Calculated properties

formula & symmetry & theory & DOS effective mass m$_d$* of the conduction band [m0] & 300 K effective density of conduction-band states N$_C$ [per cm³] & spacing of the two lowest CBs [eV] & hole effective mass m$_h$* [m0] & m*$_{DOS}$,h [m0] & hole effective density of states (Nv) at 300 K [per cm³] \\
\hline
BiMg$_2$InO$_6$ & R3 & r²SCAN & 0.36 & 5.3e+18 & 4.06 & 3.6 & 14 & 1.3e+21 \\